| crystal | symmetry | system | method | remark | result |
|---|---|---|---|---|---|
| C18H12Lu2O14 | P-1, triclinic | V_C, site 2i at 0.13 0.45 0.08 | DFT-HSE06 | further charges may be stable | (+/0) defect level above the top of the valence band 0.24 eV; (+/0) defect level below the bottom of the conduction band 4.09 eV |
| Li2ThBr6 | P-31m, trigonal | - | r2SCAN+rVV10 | - | electron mass parallel to the c-axis 19 m₀ |